Computed values

With MACE-MPA-0 (machine-learned potential), we obtain for a neutral Hf-on-As antisite in Hf6CuAs2 (P31m) (27-atom cell, from the pure elements) an energy of formation of 3.50 eV.